Computed values

crystal & theory & remark & electron barrier [eV] & hole barrier [eV] \\
\hline
cubic ScPd3(100)/cubic ZnGa2O4(100) contact & r2SCAN+rVV10 with HSE06 band edges & this method failed a lab check: a barrier's change between two metals on one substrate & 1.17 & 3.25 \\